With DFT-r2SCAN, we obtain for MoAs2 (molybdenum diarsenide) in Fd-3m a lowest optical phonon at the zone centre (negative if imaginary) of 39.49 cm⁻¹.
Calculations on cubic CuBr(110) grown on tetragonal AlInP2(112) [zincblende (110)], fit 2 with DFT-HSE06 (remark: not checked against measurements) yield a valence offset (film less substrate) of -0.01 eV and a conduction offset (film less substrate) of -0.01 eV.
With PET-OMAD-S (machine-learned potential), we obtain for Ca2Nb2O7 (calcium pyroniobate) in C2/m a lowest optical phonon at the zone centre (negative if imaginary) of 82.39 cm⁻¹, a mean lattice thermal conductivity at 300 K of 4.425 W/(m K) and a mean lattice thermal conductivity at 300 K with a single isotope of each element of 4.432 W/(m K).
Calculations on cubic Laves phase Co2La with DFT-r2SCAN yield a lowest optical phonon at the zone centre (negative if imaginary) of 97.72 cm⁻¹.